Simulation summary

r²SCAN run on SnGe3O8 [Immm] finished: energy above the convex hull = 42 meV/atom, cohesive energy of the solid = 4.92 eV atom⁻¹, crystallographic density Dx = 6.42 g/cm³, formation energy with SOC = -1.786 eV atom⁻¹